When hexagonal Fe3GaSn2 (P6/mmm, no. 191) is calculated with r2SCAN, the volume of the conventional unit cell (6 atoms) is 102.6 Å³.
We ran PBEsol on zinc-blende CdTe (F-43m, no. 216) and found that its volume of the conventional unit cell is 273.7 Å³, its number of atoms in the cell is 8 and its volume per atom is 34.22 Å³.
When orthorhombic SrCa3Ir2Ag2N2 (Pmna, no. 53) is calculated with r2SCAN+SOC, the volume of the conventional unit cell is 400.7 Å³ and the number of formula units Z is 2.
We ran r2SCAN on rhombohedral Ti2MoCo6Ni3 (R3m, no. 160) and found that its volume of the conventional unit cell (hexagonal axes) is 410.0 Å³ and its number of formula units Z is 3.
When trigonal Ga2Sb2NP3 (P3m1, no. 156) is calculated with r2SCAN, the volume of the conventional unit cell (Z = 1) is 175.6 Å³.
We ran r2SCAN on trigonal AgTaS3 (P3_1, no. 144) and found that its volume of the conventional unit cell is 651.3 Å³ and its number of formula units Z is 6.
We ran r2SCAN on cubic Ba2FeWO6 (Fm-3m, no. 225) and found that its volume of the conventional unit cell (40 atoms) is 530.2 Å³.
When tetragonal HfFeGa5 (P4/mmm, no. 123) is calculated with r2SCAN, the volume of the conventional unit cell is 110.0 Å³ and the number of atoms in the cell is 7.